First-principles data

Mo12IrPt3 (#202) by r²SCAN → volume of the unit cell 991.8 Å³, number of formula units Z 4
AlBP2 (#26) by PET-OMAD-S (machine-learned potential) → unit cell volume (Z = 2) 125.2 Å³, volume per atom 15.65 Å³